Experimentally, CaV2O6 (C2/m) has a standard entropy of 179.2 J/(mol K) (298 K). DFT (r2SCAN) predicts that calcium metavanadate (CaV2O6) (C2/m, monoclinic) has a vibrational entropy at 50 K of 11.7 J/(mol K), a vibrational entropy at 100 K of 41.4 J/(mol K), a vibrational entropy at 200 K of 108.9 J/(mol K), a vibrational entropy at 298 K of 167.4 J/(mol K), a vibrational entropy at 600 K of 297.0 J/(mol K) and a vibrational entropy at 1000 K of 405.0 J/(mol K).